rMS-RPBEl predicts that RhB2 [#59] has a unit cell volume (6 atoms) of 55.19 Å³ and a volume per atom of 9.199 Å³.

SevenNet-l3i5 (machine-learned potential) gives δ′-dititanium nitride [#141] a unit cell volume of 153.1 Å³ and a number of formula units Z of 4.

r²SCAN+D4 predicts that Mg3Zn2CdS3Se3 [P31m] has a unit cell volume (12 atoms) of 281.3 Å³.

r²SCAN gives CuNb11Ti4 [#215] a unit cell volume (16 atoms) of 277.9 Å³ and a volume per atom of 17.37 Å³.

vdW-DF3-opt1 predicts that In2B2NAs3 [#38] has a unit cell volume of 283.2 Å³, a number of atoms in the cell of 16 and a volume per atom of 17.70 Å³.

revPBE+D3 gives cerium tetraboride [#127] a unit cell volume of 202.8 Å³ and a number of formula units Z of 4.

GGA-PBEsol gives Y5GaN6 [#38] a unit cell volume (Z = 2) of 381.2 Å³.

PET-OMat-S (machine-learned potential) gives Cu6AlRh [#123] a unit cell volume of 99.57 Å³ and a number of atoms in the cell of 8.

GGA-PBEsol predicts that pyrite-type platinum dibismuthide [#205] has a unit cell volume of 303.9 Å³, a number of formula units Z of 4 and a volume per atom of 25.32 Å³.

MACE-MPA-0 (machine-learned potential) gives Cu3Ba2YO7 [#47] a unit cell volume (Z = 1) of 179.0 Å³ and a volume per atom of 13.77 Å³.

r²SCAN gives β1-potassium hexafluorouranate(IV) a unit cell volume (Z = 1) of 137.6 Å³.

DFT-LDA predicts that RuSi2 [#225] has a unit cell volume of 176.2 Å³ and a number of formula units Z of 4.